First-principles data

When I4/mcm Mo5Ge3(101) on R-3 ZnSnF6(01-12) is calculated with r2SCAN+rVV10 with HSE06 band edges (remark: this method failed a lab check: a barrier's change between two metals on one substrate), the Schottky barrier Φn is 0.550 eV and the Schottky barrier Φp is 5.78 eV.

When TiSi₂ in contact with c-BN(001) is calculated with r2SCAN with HSE06 band edges (remark: this method failed its lab check), the Schottky barrier Φn is 2.93 eV and the Schottky barrier Φp is 2.85 eV.

When monolayer SnSe on TiN(100) is calculated with r2SCAN+rVV10 with HSE06 band edges (remark: the sheet didn't stay whole; this method failed a lab check: a barrier's change between two contacts, against spectra), the Schottky barrier Φn is 0.0389 eV and the Schottky barrier Φp is 1.51 eV.

We ran r2SCAN with HSE06 band edges on Mg in contact with InP(001) (remark: this method failed a lab check: a barrier's change between two contacts on one III–V crystal; this method failed a lab check: a barrier's change between two nitrides or other such compounds on Si or Ge) and found that its Schottky barrier Φn is -0.00127 eV and its Schottky barrier Φp is 1.34 eV.

When monolayer α-In2Se3 (octahedral In down) on NiTe2 is calculated with r2SCAN+rVV10 with HSE06 band edges (remark: this method failed a lab check: a barrier's change between two contacts, against spectra), the Schottky barrier Φn is -0.295 eV and the Schottky barrier Φp is 1.83 eV.

When Cl as an interstitial at the interface of TiC(111) on 4H-SiC(000-1) (3.05×10¹⁴ per cm²) is calculated with HSE06 hybrid DFT (remark: the cell has a built-in field; a lone dopant may differ; an idealized interface; the same calculation in r2SCAN failed its lab check on Si and Ge), the electron SBH is 0.76 eV and the SBH for holes is 2.38 eV.

We ran r2SCAN with HSE06 band edges on TaRh₃ in contact with Si(111) (remark: this method failed its lab check) and found that its Schottky barrier Φn is 0.62 eV and its Schottky barrier Φp is 0.50 eV.

When CuTe(001) on cubic HfO₂(111) is calculated with r2SCAN+rVV10 with HSE06 band edges (remark: this method failed a lab check: a barrier's change between two metals on one substrate), the Schottky barrier Φn is 2.41 eV and the Schottky barrier Φp is 3.02 eV.